Computed values

compound  symmetry  method  total magnetic moment per atom [μB/atom]
orthorhombic Hf6CoN4  Cmcm, no. 63  DFT-r2SCAN  0.00
triclinic Ga2Mn  P-1, no. 2  DFT-r2SCAN  0.00
YMn2Si2  I4/mmm  TM  0.72
Sc2Zr3N4  P-3m1  DFT-r2SCAN  0.00
monoclinic Ce2La2C2Br5  C2/m, no. 12  r²SCAN+rVV10  0.00
orthorhombic CoMnSi  Pnma, no. 62  DFT-HSE06  1.33
rhombohedral ZrSr4O6  R-3c, no. 167  DFT-r2SCAN  0.00
Y2CoRh  P4/mmm  DFT-r2SCAN  0.09
monoclinic SnZn3K2P4  Cm, no. 8  r²SCAN+rVV10  0.00
rhombohedral Be17V2  R-3m, no. 166  DFT-r2SCAN  0.00
Pa2H2Te3  Immm  DFT-r2SCAN  0.29
monoclinic YbIn2O7B2  C2, no. 5  DFT-r2SCAN  0.03